Simulation summary

According to HSE06, the (110) surface plane of ordered Al2CSe0.5S0.5 in I-4, no. 82 (outermost layer Al, subsurface CSe, from the bulk band edges) has a CBM depth below vacuum of 4.01 eV.
At the HSE06 level, the (11-2) surface plane of SrHfAs2O8 in C2/m, no. 12 (outermost layer O, subsurface O and O, from the bulk band edges) shows a CBM depth below vacuum of 2.92 eV.
According to r2SCAN, the (010) surface of SrPt2S4 in P21/m (ending in half a plane of PtS2 over SrPtS2, from the bulk band edges) has a CBM depth below vacuum of 4.53 eV.
At the HSE06 level, the (110) surface plane of orthorhombic BaSi2O5 (outermost layer O, subsurface O and SiO, from the bulk band edges) shows a CBM depth below vacuum of 1.86 eV.
According to r2SCAN+U, the (10-1) surface plane of double perovskite MoMnSr2O6 in P2_1/c, no. 14 (outermost layer O, subsurface O and O, from the bulk band edges) has a CBM depth below vacuum of 3.78 eV.
According to r2SCAN+rVV10, the (120) surface plane of smirnite (Bi2O5Te) (outermost layer Te, subsurface BiO, from the bulk band edges) has a CBM depth below vacuum of 2.78 eV.
At the r2SCAN level, the (010) surface plane of BiCa2Na3O6 in Fddd, no. 70 (outermost layer O, subsurface Na3Ca2BiO4, from the bulk band edges) shows a CBM depth below vacuum of 2.88 eV.
At the HSE06 level, the (110) surface plane of AlTl2F5 in Cmcm, no. 63 (outermost layer a half layer of Tl, subsurface 2 F, from the bulk band edges) shows a CBM depth below vacuum of 1.81 eV.